When the (100) surface of SrSc2Se4 (Pnma) (ending in Sr over Se, from the bulk band edges) is calculated with r2SCAN+rVV10, the surface ionization potential is 4.55 eV.

When Li2CdZrF8 (I-4) (at 300 K) is calculated with r2SCAN, the 100 × F_cubic/F_harmonic at classical thermal displacements is 19, the percent 4-phonon contribution to τ⁻¹ of heat-carrying phonons is 9 and the tunnelling contribution as a percentage of thermal conductivity is 18.

We ran PBEsol on Ni2 Ti1 W5 (P-4m2, tetragonal) and found that its electronic DOS in a window of about ±0.2 eV centered on the Fermi energy is 1.184 states/eV per atom.

When ordered W0.5Mo0.5O3 (R3m, rhombohedral) is calculated with r2SCAN, the volume per atom is 14.1 Å3/atom.

When Ac1 O4 Rb1 Si1 (P21/m, monoclinic) is calculated with HSE06, the calculated energy band gap is 5.77 eV.

When La4 Ni1 Zn1 (F-43m, cubic) is calculated with r2SCAN, the 400–700 nm absorption cross section per volume of a sphere in water in the small-particle limit is 17 μm²/μm³ and the 700–1350 nm absorption cross section per volume of a sphere in water in the small-particle limit is 3.2 μm²/μm³.

We ran r2SCAN+rVV10 with HSE06 band edges on a vacant Sb site in As1 Ca6 P1 Sb2 (P21/c, monoclinic) (Δμ at the growth limit of lowest defect ΔHf) and found that its defect formation energy with EF halfway between the VBM and CBM is 1.89 eV.

When Cr1 Rh2 (P63/mmc, hexagonal) is calculated with r2SCAN, the ε2 at 0.5 eV excluding the intraband (Drude) term is 97, the ε2 at 0.75 eV excluding the intraband (Drude) term is 68, the ε2 at 1 eV excluding the intraband (Drude) term is 58, the ε2 at 1.25 eV excluding the intraband (Drude) term is 53, the ε2 at 1.5 eV excluding the intraband (Drude) term is 49 and the ε2 at 2 eV excluding the intraband (Drude) term is 36.